Ba6IrAg2 in P2_1/c; r2SCAN; hull distance: 4 meV/atom; E_coh: 3.02 eV per atom; N(EF): 0.68 per eV per atom; γ_band: 14.40 mJ/(mol K²); D_calc: 5.04 g cm⁻³; heat of formation with spin-orbit effects included: -0.217 eV per atom
YSc5 in Cm; r2SCAN; hull distance: 28 meV/atom; E_coh: 4.01 eV per atom; N(EF): 0.86 per eV per atom; γ_band: 12.18 mJ/(mol K²); D_calc: 3.29 g cm⁻³
Ca3Au9Zn2 in Immm; r2SCAN; hull distance: 39 meV/atom; E_coh: 3.41 eV per atom; N(EF): 0.34 per eV per atom; γ_band: 11.2 mJ/(mol K²); D_calc: 11.65 g cm⁻³; heat of formation with spin-orbit effects included: -0.559 eV per atom
TiPt3Zn2 in P-3m1; r2SCAN; hull distance: 84 meV/atom; E_coh: 4.84 eV per atom; N(EF): 0.53 per eV per atom; γ_band: 7.50 mJ/(mol K²); D_calc: 14.38 g cm⁻³; heat of formation with spin-orbit effects included: -0.703 eV per atom
Nb2V4Co3C3 in C2/c; r2SCAN; hull distance: 46 meV/atom; E_coh: 6.11 eV per atom; N(EF): 0.56 per eV per atom; γ_band: 15.8 mJ/(mol K²); D_calc: 7.27 g cm⁻³
CuPt3O8 in R-3m; r2SCAN+rVV10; hull distance: 113 meV/atom; E_coh: 4.31 eV per atom; N(EF): 0.04 per eV per atom; γ_band: 1.1 mJ/(mol K²); D_calc: 9.33 g cm⁻³; heat of formation with spin-orbit effects included: -0.557 eV per atom
Mg3Rh3Si8 in F-43m; r2SCAN; hull distance: 39 meV/atom; E_coh: 4.64 eV per atom; N(EF): 0.39 per eV per atom; γ_band: 12.9 mJ/(mol K²); D_calc: 4.47 g cm⁻³
CaBiMgO4 in Imma; r2SCAN; hull distance: 141 meV/atom; E_coh: 4.64 eV per atom; N(EF): 0.23 per eV per atom; γ_band: 3.85 mJ/(mol K²); D_calc: 5.57 g cm⁻³; heat of formation with spin-orbit effects included: -2.079 eV per atom
TiTa in P4/nmm; r2SCAN; hull distance: 76 meV/atom; E_coh: 6.25 eV per atom; N(EF): 1.25 per eV per atom; γ_band: 5.88 mJ/(mol K²); D_calc: 10.66 g cm⁻³; heat of formation with spin-orbit effects included: 0.067 eV per atom
Ag3SnSe3 in R-3; r2SCAN; hull distance: 75 meV/atom; E_coh: 2.96 eV per atom; N(EF): 0.31 per eV per atom; γ_band: 5.18 mJ/(mol K²); D_calc: 6.78 g cm⁻³; heat of formation with spin-orbit effects included: -0.179 eV per atom
Pm6BiO12 in R-3; r2SCAN; hull distance: 20 meV/atom; N(EF): 0.42 per eV per atom; γ_band: 18.8 mJ/(mol K²); D_calc: 7.26 g cm⁻³; net magnetisation without the 4f contribution: 1 μB per formula unit; heat of formation with spin-orbit effects included: -3.094 eV per atom
La5Au2Bi in I4/mcm; r2SCAN; hull distance: 30 meV/atom; E_coh: 4.37 eV per atom; N(EF): 0.94 per eV per atom; γ_band: 17.76 mJ/(mol K²); D_calc: 8.52 g cm⁻³; heat of formation with spin-orbit effects included: -0.788 eV per atom